Calculated properties

Compound & Symmetry & Theory & Result \\
\hline
YZrZn6 intermetallic & P-6m2, No. 187 & MACE-MPA-0 (machine-learned potential) & unit cell volume (8 atoms) 140.4 Å³; volume per atom 17.55 Å³ \\
TiIn2 intermetallic & Cmmm, No. 65 & DFT (r2SCAN) & unit cell volume (Z = 4) 242.8 Å³; volume per atom 20.23 Å³ \\
ZrMo2O8 & P-3m1 & PBE+D3(BJ) & unit cell volume 177.1 Å³; number of atoms in the cell 11 \\
CuAgGa4As2S4 & C222, No. 21 & PET-MAD-S 1.6 (machine-learned potential) & unit cell volume 506.5 Å³; number of formula units Z 2 \\
Y2PBrCl2 & Pmmm, No. 47 & MACE-MPA-0 (machine-learned potential) & unit-cell volume (6 atoms) 171.4 Å³ \\
yttrium scandium germanide (YScGe2) & Pmmn, No. 59 & DFT (r2SCAN) & cell volume V (8 atoms) 167.6 Å³ \\
TaNbCu3Al3 intermetallic & P4mm, No. 99 & DFT-LDA & unit cell volume 113.7 Å³; number of atoms in the cell 8 \\
rubidium cadmium iodide (Rb2CdI4) & I4/mmm, No. 139 & DFT (PBE) & unit cell volume (Z = 2) 685.5 Å³ \\